Calculated properties

CdCsErTe<sub>3</sub> (space group No. 63), N<sub>Te</sub> center, frac. coords [0, 0.38, 0.54], Wyckoff symbol 8f | r²SCAN+rVV10 with HSE06 band edges (remark: further charges may be stable; 4f levels left out) | charge-state transition level (1+/1-) referenced to the VBM 0.28 eV | charge-state transition level (1+/1-) under the CBM 1.92 eV